Calculated properties

Task: estimate the r2SCAN result for SmZn4As4 (No. 164).
Answer: unit cell volume (Z = 1) 195.5 Å³

Task: estimate the PBEsol result for ScYLu2O6 (No. 155).
Answer: unit cell volume (hexagonal axes, Z = 3) 396.4 Å³

Task: estimate the r2SCAN result for ZrV5Ga2N2 (No. 38).
Answer: unit cell volume 251.5 Å³ and number of atoms in the cell 20

Task: estimate the SevenNet-l3i5 (machine-learned potential) result for ScTi3Co4Ni4 (Cm).
Answer: unit cell volume (24 atoms) 301.7 Å³ and volume per atom 12.57 Å³

Q: What does optB86b-vdW give for Bi2ClF (No. 12)?
A: The unit cell volume is 413.4 Å³, the number of atoms in the cell is 16 and the volume per atom is 25.84 Å³.

Q: What does r2SCAN+rVV10 give for CsCuIBr6 (No. 1)?
A: The unit cell volume is 317.2 Å³ and the number of atoms in the cell is 9.

Task: estimate the MS0 result for vanadium disilicide (VSi2) (No. 62).
Answer: unit cell volume 161.6 Å³, number of formula units Z 4 and volume per atom 13.47 Å³

Q: What does r2SCAN give for Pd12ZnBi3 (P4/mmm)?
A: The unit cell volume (Z = 1) is 264.8 Å³.